Calculated properties

With r2SCAN, we obtain for 193Ir Mössbauer spectroscopy of tetragonal Nb2CoIr9 in P4/mmm, tetragonal a mean IS (vs. metallic Ir) of 0.51 mm/s.
Calculations on 193Ir Mössbauer spectroscopy of tetragonal Ti2CoNiIr2Al2 in P-4m2, tetragonal with r2SCAN yield a mean IS (vs. metallic Ir) of 1.39 mm/s.